Computed values

PbAc2NiO6 (space group C2/m) was studied in r2SCAN+U shifted to the HSE06 gap, where its real part of the refractive index at 589 nm with the electric field 38° off the a axis equals 2.27, its principal refractive index at 589 nm (38° from b) equals 2.28 and its refractive index at 19° from [001] at a wavelength of 589 nm equals 2.32. Within DFT-PBEsol, PbSnNb10 (space group C2/m) ([100] axis strained uniaxially by -0.75%) is found to have an average volume per atom of 18 Å3/atom.